r2SCAN meta-GGA predicts that ZrGeO4 (I41/amd) (for T = 300 K) has a lattice thermal conductivity along the a axis within a single 100 nm grain of 8.8 W/m-K, a lattice thermal conductivity κL of an individual 100 nm crystallite along the b axis of 8.8 W/m-K and a κL along c in a single 100 nm grain of 11 W/m-K.